{"formula": "C2H6Br2SSe", "sg": "P21/c, #14", "xc": "r2SCAN+rVV10", "m_e* [mₑ]": 2.10}
{"formula": "Ca3CrN4", "sg": "Pmn21, #31", "xc": "r2SCAN", "m_e* [mₑ]": 3.20}
{"formula": "Sr3Y2UN6", "sg": "C2/m", "xc": "r2SCAN", "m_e* [mₑ]": 3.20}
{"formula": "RbPt(SO4)2", "sg": "P-1", "xc": "r2SCAN", "m_e* [mₑ]": 8.50}